When K$_2$Tl$_3$NpS$_6$ (C2/m, monoclinic) is calculated with r2SCAN+rVV10, the electric field gradient V$_{zz}$ at K is 1.35 ×10²¹ V/m², the K-site field-gradient asymmetry parameter is 0.34, the size of the K NMR quadrupolar coupling C$_Q$ is 1.97 MHz and the highest K NQR frequency is 1.00 MHz.